Simulation summary

| Crystal | Space group | Theory | Result | measured |
|---|---|---|---|---|
| CuIrTi$_4$ | P4/mmm, #123 | r2SCAN+SOC | theoretical band gap 0.00 eV | - |
| KReO4 | I41/a | r2SCAN meta-GGA | gap slope with pressure -39.9 meV/GPa; theoretical gap slope with log volume 1.03 eV; theoretical least direct gap slope with log volume 1.03 eV; hydrostatic bulk modulus 25.8 GPa | bulk modulus 18 GPa |